r2SCAN predicts that Y3PdPt2In3 (P-62m) has an indium electric field gradient (V_zz) of -5.30 ×10²¹ V/m², an EFG asymmetry parameter η at the In site of 0.51, an In NQCC (absolute value) of 99.0 MHz and a frequency of the uppermost In NQR line of 16.1 MHz.
r2SCAN gives the chromium iron germanide Cr2FeGe (Ama2, orthorhombic) an iron electric field gradient (V_zz) of -8.10 ×10²¹ V/m², an EFG asymmetry parameter η at the Fe site of 0.08, a germanium electric field gradient (V_zz) of -2.96 ×10²¹ V/m², an EFG asymmetry parameter η at the Ge site of 0.23, a Ge NQCC (absolute value) of 14.0 MHz and a frequency of the uppermost Ge NQR line of 2.33 MHz.
r2SCAN gives LaMnSi (P4/nmm) an EFG asymmetry parameter η at the Si site of 0.00.
r2SCAN+rVV10 predicts that c-BN(110) covered by Cd2GeAs4(001) has an ideal work of separation of 0.428 J/m², a d_min (film–substrate) of 2.32 Å and an interface dipole of -1.09 eV.
r2SCAN with HSE06 band edges predicts that iron incorporated on the calcium sublattice (FeCa) in Ca2Sn (dicalcium stannide) (Pnma, orthorhombic) (4c position, (x, y, z) = (0.16, 0.25, 0.57), growth chemical potentials minimizing the defect's E_form) has a formation energy (E_F = E_g/2) of 1.69 eV.
HSE06 gives BaSbAs2 (C2/m, monoclinic) (+4.5% shear, axes [010] and [100]) a density of electronic states g(E) within roughly 0.2 eV on either side of the Fermi level of 0.021 states/eV per atom.
r2SCAN gives SnGe6Pb (R3m) a theoretical density of 5.974 g/cc, a mean nearest-neighbour distance of 2.543 Å, a cell length a of 4.163 Å, a lattice constant c of 42.31 Å and an average of the 4 shortest interatomic distances from the Pb site of 2.791 Å.
r2SCAN gives the magnesium scandium uranium nitride Mg2ScUN4 (P2/m, monoclinic) a spacing between the uppermost valence band and the next one of like spin of 0.89 eV.
HSEsol gives the tungsten gallium phosphide W2GaP (P4mm, tetragonal) (lattice fixed to that of W2SiP) a lowest Γ-point phonon frequency excluding acoustic modes (imaginary reported as negative) of 148.2 1/cm.
PBEsol+DMFT at 600 K with a fixed double counting gives intermetallic MnRu2 (Cmcm, orthorhombic) (double counting: fixed, bands: pbesol, kelvin: 600) a magnetic-ion contribution to the states at the poorer edge of the DMFT gap (0 if there is no gap or a wide band sets it) of 0.00 %.
r2SCAN gives Bi2MgTiO6 (bismuth magnesium titanate) (R3, rhombohedral) a C15 of -5.0 GPa.
r2SCAN predicts that intermetallic Ti2MoAu2 (Cmmm, orthorhombic) has a shortest Ti–Mo distance of 2.71 Å and a shortest Ti–Au distance of 2.76 Å.
PBEsol gives Cd2Zn2SSe2Te (P1, triclinic) a reciprocal of the direction-averaged inverse hole effective mass of 0.193 mₑ, a G_VRH of 20.94 GPa, a VRH-averaged elastic modulus E of 55.93 GPa, a maximum phonon frequency at Γ (simulation cell) of 289.8 1/cm, an enthalpy of mixing ΔH_mix from the I-4 end members Zn4SSe2Te and Cd4SSe2Te of 3.214 meV per atom and a ν_H of 0.336.
rev-vdW-DF2 gives the CdI2-type iridium ditelluride(0001) surface a γ_surf of 0.40 J/m².
r2SCAN+rVV10 predicts that the cesium potassium neptunium sulfide CsKNpS3 (C2/c, monoclinic) has a magnetization of 0.17 T.
r2SCAN+rVV10 predicts that LaAsTe(100) covered by Cu6Sn5(110) has a d_min (film–substrate) of 2.57 Å and an interface dipole of 2.07 eV.